rhombohedral Eu$_{4}$Fe$_{3}$C$_{6}$ (europium iron carbide) (No. 166); PBE+U; cell volume V (hexagonal axes) 562.8 Å³; number of atoms in the cell 39; volume per atom 14.43 Å³
monoclinic Nb$_{4}$W$_{3}$ intermetallic (No. 8); PET-OMAD-S (machine-learned potential); cell volume V (Z = 2) 233.7 Å³